DFT results

We ran r2SCAN on LiPd6Pt (space group Fm-3m) and found that its mean Bader charge (Li) is 0.87 e, its mean Bader charge (Pd) is -0.10 e and its mean Bader charge (Pt) is -0.26 e.
When V₆Ni₃Pt (space group Amm2) (at 12 GPa) is calculated with OFR2, the density of states within about 0.2 eV of the Fermi level is 0.914 states/eV per atom.
When CdNi₂Cl₆ (space group P3̄1m) is calculated with r2SCAN+U+rVV10, the exfoliation energy is 12.8 meV/Å², the exfoliation energy is 48 meV/atom, the exfoliation energy from a better stacking is 13.4 meV/Å² and the layer ionisation energy is 7.92 eV.
We ran r2SCAN shifted to the HSE06 gap on PtN₂ (space group Pa3̄) and found that its direct absorption at 589 nm is 0.00 per μm and its efficiency of an ideal solar cell 0.5 μm thick by direct absorption is 7.3 %.
When BaAg₂Au₉ (space group R3̄m) is calculated with r2SCAN, the mean interband ε2 from 800 to 2500 nm is 27.
When the AlGaN₂(0001)/ScP interface is calculated with r2SCAN with HSE06 band edges (remark: this method failed its lab check), the electron barrier is 2.74 eV and the hole barrier is 1.44 eV.
We ran r2SCAN+rVV10 with HSE06 band edges on Mg on W's site in 2H-WSe2 (space group P63/mmc) (remark: further charges may be stable) and found that its transition level above valence band (0/-1) is 0.34 eV, its transition level below conduction band (0/-1) is 1.16 eV, its transition level above valence band (-1/-2) is 1.07 eV and its transition level below conduction band (-1/-2) is 0.43 eV.
When Ba₂Cu₃O₅ (space group Cmmm) is calculated with PBEsol+DMFT at 600 K, the magnetic ions' share of the states at the poorer edge of the gap by DMFT, taken as 0 if there is no gap or a wide band sets it is 0.00 %.
We ran r2SCAN + spin-orbit coupling on electrons in the conduction band of KAs₄O₆Br (space group P6/mmm) and found that its highest power factor over relaxation time (300 K) is 20 ×10¹⁰ W/(m K² s), its highest power factor over relaxation time (600 K) is 52 ×10¹⁰ W/(m K² s) and its highest power factor over relaxation time (900 K) is 75 ×10¹⁰ W/(m K² s).
We ran r2SCAN+rVV10 on NaSn(HPO₄)F (space group Pnma) (remark: without LO-TO splitting) and found that its highest zone-center phonon frequency is 3444 cm⁻¹.
When KAg₃ZrSe₄ (space group P4̄3m) is calculated with LAK, the hole mass (harmonic mean over directions) is 0.736 m_e.
We ran HSE06 on the (100) facet of AlVO₃ (space group P1̄) (terminated by O over O and AlV, from the bulk band edges) and found that its surface ionization energy is 5.70 eV.
When Mo₃Cr₃Ge₂ (space group Pmm2) is calculated with r2SCAN, the magnetisation is 0.099 T and the spin polarisation at Fermi level is 21 %.
We ran r2SCAN+rVV10 on matlockite-type PbIF and found that its rms displacement at 298 K (Pb, c) is 0.170 Å, its rms displacement at 298 K (Pb, perpendicular to c) is 0.130 Å, its rms displacement at 298 K (I, c) is 0.158 Å, its rms displacement at 298 K (I, perpendicular to c) is 0.126 Å, its rms displacement at 298 K (F, c) is 0.164 Å and its rms displacement at 298 K (F, perpendicular to c) is 0.131 Å.
When the Mössbauer hyperfine parameters of 57Fe in C₁₂H₁₂FeN₁₀O₂ (space group P2₁/c) is calculated with r2SCAN+rVV10, the isomer shift against α-iron (Fe) is 0.48 mm/s, the quadrupole splitting (Fe) is 1.39 mm/s, the field gradient Vzz (Fe) is 8.16 ×10²¹ V/m² and the field gradient's asymmetry (Fe) is 0.38.
When Ir₂CuAl₈ (space group Immm) is calculated with r2SCAN, the shear modulus is 66.2 GPa, the Young's modulus is 172 GPa, the Poisson ratio is 0.30, the density is 6.71 g/cm³, the hydrostatic bulk modulus is 139 GPa and the universal anisotropy index is 0.83.
We ran r2SCAN+rVV10 on KVPS₅ (space group C2/m) and found that its field gradient Vzz (K) is -1.39 ×10²¹ V/m², its field gradient's asymmetry (K) is 0.50, its quadrupole coupling size (K) is 2.02 MHz, its highest NQR line (K) is 1.05 MHz, its field gradient Vzz (V) is -4.99 ×10²¹ V/m² and its field gradient's asymmetry (V) is 0.01.
We ran r2SCAN on ZrFe4As2 (space group P42/mnm) and found that its largest atomic moment is 2.63 μB, its magnetisation is 1.16 T, its size of the spin polarisation at Fermi level is 52 % and its lead of parallel spins over the best other order is 53 meV per magnetic atom.
When C₁₂H₈AgF₆N₆P (space group P1̄) is calculated with r2SCAN+rVV10, the elastic constant (C44) is 9.2 GPa, the elastic constant (C55) is 8.8 GPa, the elastic constant (C66) is 20.7 GPa, the elastic constant (C14) is -2.6 GPa, the elastic constant (C15) is -7.9 GPa and the elastic constant (C16) is 3.2 GPa.
When the (110) facet of Bi₂O₂(SO₄) (space group C2/c) is calculated with r2SCAN, the surface energy is 0.45 J/m².
When In(110) [I4/mmm]/Ag₂O(100) [Pn3̄m] is calculated with r2SCAN+rVV10 with HSE06 band edges (remark: this method failed a lab check: a barrier's change between two metals on one substrate), the electron barrier is 0.01 eV and the hole barrier is 1.02 eV.
When BaSnO2 (space group Cc) is calculated with HSE06 with spin-orbit coupling where it matters, averaged at 300 K, over all directions, the mean hole mass in HSE06 is 0.68 mₑ.
We ran MACE-MPA-0 (machine-learned potential) on a neutral Os vacancy in ScOsGe (space group P-62m) (27-atom cell, from the pure elements) and found that its formation energy is 0.85 eV.
We ran r2SCAN on the (100) facet of Ag₇Cu (space group Cmmm) (7.8 Å film) and found that its surface energy is 1.08 J/m².
We ran r2SCAN on Sr3CoON2 (space group P4/mmm) (at 300 K) and found that its cubic forces at classical thermal displacements percent of harmonic is 20, its four phonon percent of heat carrying phonons scattering is 11 and its tunnelling percent of conductivity is 4.
We ran r2SCAN+rVV10 shifted to the HSE06 gap on C9H19O4PSi (space group P21) and found that its refractive index at 589 nm (nearly perpendicular to the bc plane) is 1.57, its refractive index at 589 nm (along b) is 1.57 and its refractive index at 589 nm (at 3° from c) is 1.70.
We ran rVV10 on a nanosheet of Bi₂Sb₄Se₃Te₆ (space group Cm) (2 layers) and found that its cleavage energy is 0.42 J/m².
When SrRhO₃ (space group Imma) is calculated with r2SCAN, the lowest optical phonon at the zone centre (negative if imaginary) is 96.44 cm⁻¹.
We ran r2SCAN on AgZn3InS5 (space group P1) (remark: signs depend on the cell's orientation) and found that its piezoelectric strain coefficient (d31) is 0.3 pC/N, its piezoelectric strain coefficient (d32) is -0.2 pC/N, its piezoelectric strain coefficient (d33) is -0.1 pC/N, its piezoelectric strain coefficient (d34) is 0.2 pC/N, its piezoelectric strain coefficient (d35) is -6.3 pC/N and its piezoelectric strain coefficient (d36) is -0.1 pC/N.
When ordered Al₀.₂Ga₀.₈P₀.₂As₀.₈ (space group R3m) is calculated with HSE06, the calculated band gap is 1.74 eV.
We ran r2SCAN and PBEsol+U on BaCe₂MnS₅ (space group I4/mcm) and found that its electronic permittivity is 7.34, its ionic permittivity is 15.1, its refractive index is 2.71, its birefringence is 0.050, its reflectance below the gap is 0.212 and its electronic polarisability is 35.1 Å³ per formula unit.
When tetragonal β-Bi₂O₃ (+0.5% biaxial strain in the (001) plane) is calculated with PBEsol, the energy relative to the unstrained cell is -0.022 meV/atom and the mean in-plane stress, positive in tension is 0.317 GPa.